Simulation summary

Cd2Mn3O8 (C2/m), element: H
functional: r²SCAN+U
average binding energy of interstitial H: 0.91 eV atom⁻¹
relative volume change on filling with hydrogen: 7.1 %
hydrogen uptake in atoms per formula unit: 2

CaCu2 (Imma), element: H
functional: DFT (r2SCAN)
average binding energy of interstitial H: 0.41 eV atom⁻¹
relative volume change on filling with hydrogen: 12.9 %
hydrogen uptake in atoms per formula unit: 2
decomposition energy after filling with hydrogen (negative if stable): 187 meV atom⁻¹

LuZnIn (P-62m), element: H
functional: DFT (r2SCAN)
average binding energy of interstitial H: 0.25 eV atom⁻¹
relative volume change on filling with hydrogen: 0.5 %
hydrogen uptake in atoms per formula unit: 0.33
decomposition energy after filling with hydrogen (negative if stable): 43 meV atom⁻¹
magnitude of ΔV per incorporated H atom: 0.9 Å³